{"formula": "D019 PtCo3", "xc": "r²SCAN, harmonic, at constant volume", "r2SCAN harmonic phonon heat capacity at 298 K [J/(mol K)]": 92.4}